Computed values

trigonal Rb2NaCoH6 (P-3m1) / rMS-RPBEl / unit-cell volume (Z = 1): 182.1 Å³
β-quartz GeO2 (P6222) / LDA / unit cell volume: 140.5 Å³ / number of formula units Z: 3
trigonal FeRuF6 (P321) / r2SCAN+rVV10 / unit cell volume: 189.6 Å³ / number of formula units Z: 2
monoclinic Zr4Ta2SiC4 (C2/m) / r2SCAN / conventional cell volume: 321.8 Å³ / number of formula units Z: 2
hexagonal NbMo2TaS8 (P-6m2) / r2SCAN+D3(BJ) / volume of the unit cell: 223.7 Å³ / number of formula units Z: 1
tetragonal BaCuAlSi2 (I-4m2) / PBEsol / unit cell volume (Z = 2): 192.1 Å³ / volume per atom: 19.21 Å³
cubic Zr6CdAg (Pm-3) / PBEsol / conventional cell volume (Z = 1): 167.2 Å³
TaWGe (P-62m) / r2SCAN / volume of the conventional unit cell: 143.6 Å³ / number of formula units Z: 3